Simulation summary

When CoPtCrO6 in C2/c is calculated with r2SCAN+U, the m(Co) is 2.93 Bohr magnetons, the m(Pt) is 0.25 Bohr magnetons and the m(Cr) is -1.84 Bohr magnetons. When Co9ZrLa2 in R-3m, No. 166 is calculated with r²SCAN, the m(La) is -0.27 Bohr magnetons and the m(Zr) is -0.50 Bohr magnetons. When HfCoIr in Imma is calculated with r²SCAN, the m(Hf) is -0.06 Bohr magnetons, the m(Co) is 1.72 Bohr magnetons and the m(Ir) is 0.22 Bohr magnetons. We ran r²SCAN on PdNi3O in Pm-3m, No. 221 and found that its m(Ni) is 0.59 Bohr magnetons and its m(Pd) is 0.28 Bohr magnetons. We ran r²SCAN on Co3Ir in P63/mmc and found that its m(Co) is 2.02 Bohr magnetons and its m(Ir) is 0.82 Bohr magnetons. We ran r²SCAN on AlGaNi4Mn2 in P4/mmm, No. 123 and found that its m(Ni) is 0.63 Bohr magnetons, its m(Ga) is -0.03 Bohr magnetons and its m(Al) is -0.05 Bohr magnetons. When C20H32MnN6O12 in P-1, No. 2 is calculated with r2SCAN+rVV10, the m(Mn) is 4.22 Bohr magnetons. We ran r²SCAN on Np3ScLi4S8 in R-3m, No. 166 and found that its m(Sc) is 0.07 Bohr magnetons and its m(Np) is 3.59 Bohr magnetons. When CeAg2UO2Te2 in P4mm is calculated with r²SCAN, the m(Ce) is 0.99 Bohr magnetons and the m(U) is 2.30 Bohr magnetons. When UAcBa2O6 in P2_1/c, No. 14 is calculated with r2SCAN+U, the m(U) is 0.91 Bohr magnetons. We ran r2SCAN+U on W2VCrO8 in Cmmm, No. 65 and found that its m(Cr) is 2.47 Bohr magnetons, its m(V) is 1.55 Bohr magnetons and its m(W) is 0.50 Bohr magnetons. We ran r2SCAN+rVV10 on C10H12CoN6O6 in C2/c, No. 15 and found that its m(Co) is 2.61 Bohr magnetons. We ran r²SCAN on CrCo5Ir6 in Immm and found that its m(Cr) is -2.48 Bohr magnetons. When Np2MgCa3N6 in C2/m, No. 12 is calculated with r²SCAN, the m(Np) is 1.76 Bohr magnetons. We ran r²SCAN on Fe3AgN in Pm-3m and found that its m(Fe) is 2.58 Bohr magnetons and its m(N) is 0.03 Bohr magnetons. When BiZnY4 in F-43m, No. 216 is calculated with r²SCAN, the m(Bi) is -0.05 Bohr magnetons.